Computed values

With r2SCAN, we obtain for SrYSi3 (Cmcm) a zz component of the Sr electric-field-gradient tensor in its principal axis system of -0.92 ×10²¹ V/m², an EFG asymmetry (Sr) of 0.17, a Sr quadrupolar coupling constant CQ (absolute value) of 6.77 MHz, a highest NQR transition frequency for Sr of 1.13 MHz, a zz component of the Y electric-field-gradient tensor in its principal axis system of 2.47 ×10²¹ V/m² and an EFG asymmetry (Y) of 0.94.

With r2SCAN, we obtain for GdS2 (P21/c, #14) a zz component of the Gd electric-field-gradient tensor in its principal axis system of -7.54 ×10²¹ V/m², an EFG asymmetry (Gd) of 0.83, a Gd quadrupolar coupling constant CQ (absolute value) of 231 MHz and a highest NQR transition frequency for Gd of 128 MHz.

With r2SCAN, we obtain for Y4CoIn (C2/c, #15) a zz component of the Co electric-field-gradient tensor in its principal axis system of 1.23 ×10²¹ V/m², an EFG asymmetry (Co) of 0.79, a Co quadrupolar coupling constant CQ (absolute value) of 12.5 MHz, a highest NQR transition frequency for Co of 2.50 MHz, a zz component of the In electric-field-gradient tensor in its principal axis system of 10.0 ×10²¹ V/m² and an EFG asymmetry (In) of 0.76.

Calculations on Y2RhPt3Ga4 (P-4m2, #115) with r2SCAN yield a zz component of the Y electric-field-gradient tensor in its principal axis system of 3.18 ×10²¹ V/m², an EFG asymmetry (Y) of 0.09, a zz component of the Rh electric-field-gradient tensor in its principal axis system of 3.25 ×10²¹ V/m² and an EFG asymmetry (Rh) of 0.00.

Calculations on ordered Sr0.5Ca0.5N (C2/m, #12) with r2SCAN yield a zz component of the Sr electric-field-gradient tensor in its principal axis system of 4.64 ×10²¹ V/m², an EFG asymmetry (Sr) of 0.35, a Sr quadrupolar coupling constant CQ (absolute value) of 34.2 MHz, a highest NQR transition frequency for Sr of 5.65 MHz, a zz component of the Ca electric-field-gradient tensor in its principal axis system of 4.03 ×10²¹ V/m² and an EFG asymmetry (Ca) of 0.76.

With r²SCAN+U, we obtain for Ac2MgMnO6 (Fm-3m, #225) a zz component of the Mg electric-field-gradient tensor in its principal axis system of 0.00 ×10²¹ V/m², a zz component of the Mn electric-field-gradient tensor in its principal axis system of -0.014 ×10²¹ V/m², an EFG asymmetry (Mn) of 0.00, a Mn quadrupolar coupling constant CQ (absolute value) of 0.115 MHz, a highest NQR transition frequency for Mn of 0.035 MHz and a zz component of the Ac electric-field-gradient tensor in its principal axis system of 0.062 ×10²¹ V/m².

Calculations on Y2(SO4)3 (Pbcn, #60) with r2SCAN yield a zz component of the Y electric-field-gradient tensor in its principal axis system of 2.28 ×10²¹ V/m² and an EFG asymmetry (Y) of 0.35.

With r2SCAN, we obtain for Ti3NbB4 (Amm2, #38) a zz component of the Nb electric-field-gradient tensor in its principal axis system of -3.87 ×10²¹ V/m², an EFG asymmetry (Nb) of 0.96, a Nb quadrupolar coupling constant CQ (absolute value) of 29.9 MHz and a highest NQR transition frequency for Nb of 4.60 MHz.

With r2SCAN, we obtain for CrPd5Bi (P4/mmm, #123) a zz component of the Bi electric-field-gradient tensor in its principal axis system of -20.8 ×10²¹ V/m², an EFG asymmetry (Bi) of 0.00, a Bi quadrupolar coupling constant CQ (absolute value) of 213 MHz and a highest NQR transition frequency for Bi of 35.4 MHz.

Calculations on Sr3NiPtO6 (R-3c, #167) with r²SCAN+U yield a zz component of the Sr electric-field-gradient tensor in its principal axis system of 3.87 ×10²¹ V/m², an EFG asymmetry (Sr) of 0.81, a Sr quadrupolar coupling constant CQ (absolute value) of 28.6 MHz, a highest NQR transition frequency for Sr of 4.50 MHz, a zz component of the Ni electric-field-gradient tensor in its principal axis system of 5.17 ×10²¹ V/m² and an EFG asymmetry (Ni) of 0.00.

Calculations on CsCuZnTe2 (Cmme, #67) with r²SCAN+rVV10 yield a zz component of the Cs electric-field-gradient tensor in its principal axis system of 1.82 ×10²¹ V/m², an EFG asymmetry (Cs) of 0.40, a Cs quadrupolar coupling constant CQ (absolute value) of 0.151 MHz, a highest NQR transition frequency for Cs of 0.032 MHz, a zz component of the Cu electric-field-gradient tensor in its principal axis system of -8.98 ×10²¹ V/m² and an EFG asymmetry (Cu) of 0.24.

With r²SCAN+U, we obtain for V3MoO6 (R3) a zz component of the Mo electric-field-gradient tensor in its principal axis system of 0.88 ×10²¹ V/m², an EFG asymmetry (Mo) of 0.00, a Mo quadrupolar coupling constant CQ (absolute value) of 0.466 MHz and a highest NQR transition frequency for Mo of 0.140 MHz.

Calculations on C6H4Cl4GaNSTe (P-1, #2) with r²SCAN+rVV10 yield a zz component of the N electric-field-gradient tensor in its principal axis system of -4.44 ×10²¹ V/m², an EFG asymmetry (N) of 0.14, a N quadrupolar coupling constant CQ (absolute value) of 2.20 MHz, a highest NQR transition frequency for N of 1.72 MHz, a zz component of the Ga electric-field-gradient tensor in its principal axis system of -1.20 ×10²¹ V/m² and an EFG asymmetry (Ga) of 0.95.

With r²SCAN+U, we obtain for double perovskite Ba2NiOsO6 a zz component of the Ba electric-field-gradient tensor in its principal axis system of 0.00 ×10²¹ V/m², a zz component of the Ni electric-field-gradient tensor in its principal axis system of 0.00 ×10²¹ V/m², a zz component of the Os electric-field-gradient tensor in its principal axis system of 0.00 ×10²¹ V/m², a zz component of the O electric-field-gradient tensor in its principal axis system of 7.49 ×10²¹ V/m², an EFG asymmetry (O) of 0.00 and an O quadrupolar coupling constant CQ (absolute value) of 4.64 MHz.

With r2SCAN, we obtain for α-Pt2Si a zz component of the Si electric-field-gradient tensor in its principal axis system of -0.80 ×10²¹ V/m² and an EFG asymmetry (Si) of 0.00.

Calculations on Mg8Ir2Bi (Cm) with r2SCAN yield a zz component of the Bi electric-field-gradient tensor in its principal axis system of 9.60 ×10²¹ V/m², a Bi quadrupolar coupling constant CQ (absolute value) of 97.9 MHz and a highest NQR transition frequency for Bi of 16.3 MHz.

With r2SCAN, we obtain for Y2Cu2Zn (Immm, #71) a zz component of the Y electric-field-gradient tensor in its principal axis system of -2.63 ×10²¹ V/m², an EFG asymmetry (Y) of 0.09, a zz component of the Cu electric-field-gradient tensor in its principal axis system of 5.31 ×10²¹ V/m², an EFG asymmetry (Cu) of 0.09, a Cu quadrupolar coupling constant CQ (absolute value) of 28.3 MHz and a highest NQR transition frequency for Cu of 14.2 MHz.

Calculations on Ba2FeV2O9 (P21/m) with r²SCAN+U yield a zz component of the Fe electric-field-gradient tensor in its principal axis system of 2.91 ×10²¹ V/m² and an EFG asymmetry (Fe) of 0.83.

With r2SCAN, we obtain for Sc2ReSi2 (P4/mbm, #127) a zz component of the Sc electric-field-gradient tensor in its principal axis system of -1.58 ×10²¹ V/m², an EFG asymmetry (Sc) of 0.50, a Sc quadrupolar coupling constant CQ (absolute value) of 8.43 MHz, a highest NQR transition frequency for Sc of 1.76 MHz, a zz component of the Re electric-field-gradient tensor in its principal axis system of 33.9 ×10²¹ V/m² and an EFG asymmetry (Re) of 0.00.

Calculations on La6Au2N (P21/c, #14) with r2SCAN yield a zz component of the N electric-field-gradient tensor in its principal axis system of 0.56 ×10²¹ V/m², an EFG asymmetry (N) of 0.23, a N quadrupolar coupling constant CQ (absolute value) of 0.279 MHz and a highest NQR transition frequency for N of 0.226 MHz.

Calculations on Cs2Co3ScF12 (P-1, #2) with r²SCAN+U yield a zz component of the Cs electric-field-gradient tensor in its principal axis system of 1.01 ×10²¹ V/m², an EFG asymmetry (Cs) of 0.51, a Cs quadrupolar coupling constant CQ (absolute value) of 0.084 MHz, a highest NQR transition frequency for Cs of 0.017 MHz, a zz component of the Sc electric-field-gradient tensor in its principal axis system of 1.92 ×10²¹ V/m² and an EFG asymmetry (Sc) of 0.45.

Calculations on ZrCuGaGe (P4/nmm, #129) with r2SCAN yield a zz component of the Zr electric-field-gradient tensor in its principal axis system of 1.42 ×10²¹ V/m², an EFG asymmetry (Zr) of 0.00, a Zr quadrupolar coupling constant CQ (absolute value) of 6.04 MHz, a highest NQR transition frequency for Zr of 1.81 MHz, a zz component of the Cu electric-field-gradient tensor in its principal axis system of 0.00 ×10²¹ V/m² and a zz component of the Ga electric-field-gradient tensor in its principal axis system of -3.59 ×10²¹ V/m².

With r2SCAN, we obtain for SrCu4Au8 (I4/mmm, #139) a zz component of the Sr electric-field-gradient tensor in its principal axis system of 0.37 ×10²¹ V/m², an EFG asymmetry (Sr) of 0.00, a Sr quadrupolar coupling constant CQ (absolute value) of 2.72 MHz, a highest NQR transition frequency for Sr of 0.453 MHz, a zz component of the Cu electric-field-gradient tensor in its principal axis system of 2.89 ×10²¹ V/m² and an EFG asymmetry (Cu) of 0.63.

Calculations on Fr2SiTe4 (C2/m) with r²SCAN+rVV10 yield a zz component of the Si electric-field-gradient tensor in its principal axis system of -2.33 ×10²¹ V/m² and an EFG asymmetry (Si) of 0.20.